At the DFT-r2SCAN level, MgZrPd4Zn2 intermetallic [P4/mmm] shows an unsigned quadrupole coupling constant (QCC) of Zr of 14.6 MHz, a max. NQR freq. (Zr) of 4.38 MHz, a V_zz(Pd) of 5.20 ×10²¹ V/m², a η_Q(Pd) of 0.18, an unsigned quadrupole coupling constant (QCC) of Pd of 82.9 MHz and a max. NQR freq. (Pd) of 24.7 MHz.
At the DFT-r2SCAN level, the barium iridium oxide BaIrO3 [P63/mmc] shows an unsigned quadrupole coupling constant (QCC) of O of 6.48 MHz and a max. NQR freq. (O) of 1.94 MHz.
At the r2SCAN+U level, the strontium manganese palladium oxide Sr2MnPdO6 [R-3] shows an unsigned quadrupole coupling constant (QCC) of Mn of 1.34 MHz, a max. NQR freq. (Mn) of 0.401 MHz, a V_zz(O) of 15.8 ×10²¹ V/m², a η_Q(O) of 0.14, an unsigned quadrupole coupling constant (QCC) of O of 9.79 MHz and a max. NQR freq. (O) of 2.93 MHz.
According to DFT-r2SCAN, MnNi14Al intermetallic [P4/mmm] has an unsigned quadrupole coupling constant (QCC) of Al of 0.411 MHz and a max. NQR freq. (Al) of 0.123 MHz.
According to r2SCAN+rVV10, the strontium lanthanum magnesium nitride SrLa2MgN [P4/mmm] has an unsigned quadrupole coupling constant (QCC) of La of 164 MHz, a max. NQR freq. (La) of 35.0 MHz, a V_zz(Mg) of -0.41 ×10²¹ V/m², a η_Q(Mg) of 0.00, an unsigned quadrupole coupling constant (QCC) of Mg of 1.99 MHz and a max. NQR freq. (Mg) of 0.596 MHz.
At the r2SCAN+rVV10 level, CsGe2SbCl8 [P-1] shows an unsigned quadrupole coupling constant (QCC) of Ge of 73.5 MHz, a max. NQR freq. (Ge) of 12.2 MHz, a V_zz(Sb) of 11.1 ×10²¹ V/m², a η_Q(Sb) of 0.54, an unsigned quadrupole coupling constant (QCC) of Sb of 146 MHz and a max. NQR freq. (Sb) of 41.7 MHz.
According to DFT-r2SCAN, the manganese palladium germanide MnPd8Ge2 [Cm] has an unsigned quadrupole coupling constant (QCC) of Ge of 15.6 MHz and a max. NQR freq. (Ge) of 2.43 MHz.
According to r2SCAN+rVV10, CrSbS4 [C2/m] has an unsigned quadrupole coupling constant (QCC) of Sb of 88.5 MHz and a max. NQR freq. (Sb) of 26.3 MHz.
At the DFT-r2SCAN level, NbFeAl [P-62m] shows an unsigned quadrupole coupling constant (QCC) of Al of 5.54 MHz and a max. NQR freq. (Al) of 1.60 MHz.
According to DFT-r2SCAN, Ni2AuGa2 intermetallic [P4/mbm] has an unsigned quadrupole coupling constant (QCC) of Ga of 12.8 MHz and a max. NQR freq. (Ga) of 6.49 MHz.
According to r2SCAN+rVV10, TcIBr3 [Cc] has an unsigned quadrupole coupling constant (QCC) of I of 822 MHz and a max. NQR freq. (I) of 243 MHz.
According to DFT-r2SCAN, U6Co12Ge4C [Im-3m] has an unsigned quadrupole coupling constant (QCC) of Ge of 6.64 MHz, a max. NQR freq. (Ge) of 1.11 MHz and a V_zz(C) of 0.00 ×10²¹ V/m².
At the DFT-r2SCAN level, Mg3Ga2 intermetallic [R-3c] shows an unsigned quadrupole coupling constant (QCC) of Ga of 22.2 MHz and a max. NQR freq. (Ga) of 11.1 MHz.
According to DFT-r2SCAN, the potassium terbium oxide KTbO2 [R-3m] has an unsigned quadrupole coupling constant (QCC) of O of 0.233 MHz and a max. NQR freq. (O) of 0.070 MHz.
According to r2SCAN+U, Sr2Ni(BO3)2 [C2/m] has an unsigned quadrupole coupling constant (QCC) of Ni of 20.5 MHz, a max. NQR freq. (Ni) of 10.2 MHz, a V_zz(B) of 2.66 ×10²¹ V/m², a η_Q(B) of 0.04, an unsigned quadrupole coupling constant (QCC) of B of 2.61 MHz and a max. NQR freq. (B) of 1.31 MHz.
At the r2SCAN+U level, cubic double perovskite La2CoFeO6 shows an unsigned quadrupole coupling constant (QCC) of Co of 0.727 MHz, a max. NQR freq. (Co) of 0.156 MHz, a V_zz(Fe) of 0.006 ×10²¹ V/m², a η_Q(Fe) of 0.00, a V_zz(O) of 6.10 ×10²¹ V/m² and a η_Q(O) of 0.00.
According to DFT-r2SCAN, La2SbS5Br [Pnma] has an unsigned quadrupole coupling constant (QCC) of Br of 12.5 MHz and a max. NQR freq. (Br) of 6.77 MHz.
At the r2SCAN+rVV10 level, Cs2ZrAs2 [Ibam] shows an unsigned quadrupole coupling constant (QCC) of Zr of 43.3 MHz, a max. NQR freq. (Zr) of 13.0 MHz, a V_zz(As) of 9.90 ×10²¹ V/m², a η_Q(As) of 0.30, an unsigned quadrupole coupling constant (QCC) of As of 74.5 MHz and a max. NQR freq. (As) of 37.8 MHz.
According to DFT-r2SCAN, Ti5VGa2 intermetallic [P-4m2] has an unsigned quadrupole coupling constant (QCC) of Ga of 3.25 MHz and a max. NQR freq. (Ga) of 1.62 MHz.
At the DFT-r2SCAN level, rorisite (CaClF) [P4/nmm] shows an unsigned quadrupole coupling constant (QCC) of Cl of 4.37 MHz, a max. NQR freq. (Cl) of 2.19 MHz, a V_zz(F) of 0.60 ×10²¹ V/m² and a η_Q(F) of 0.00.
According to DFT-r2SCAN, the scandium niobium aluminum boride Sc2NbAlB8 [P6/mmm] has an unsigned quadrupole coupling constant (QCC) of Nb of 19.5 MHz, a max. NQR freq. (Nb) of 3.25 MHz, a V_zz(Al) of 0.26 ×10²¹ V/m², a η_Q(Al) of 0.00, an unsigned quadrupole coupling constant (QCC) of Al of 0.918 MHz and a max. NQR freq. (Al) of 0.275 MHz.
At the DFT-r2SCAN level, the calcium palladium zinc antimonide Ca2Pd4ZnSb3 [P-4m2] shows an unsigned quadrupole coupling constant (QCC) of Zn of 6.63 MHz and a max. NQR freq. (Zn) of 1.99 MHz.
At the DFT-r2SCAN level, the lutetium aluminum oxide LuAlO3 [Imma] shows an unsigned quadrupole coupling constant (QCC) of Al of 2.20 MHz and a max. NQR freq. (Al) of 0.609 MHz.
At the DFT-r2SCAN level, ordered Mg2In2.5Al0.5 [P4/m] shows an unsigned quadrupole coupling constant (QCC) of Al of 2.70 MHz and a max. NQR freq. (Al) of 0.809 MHz.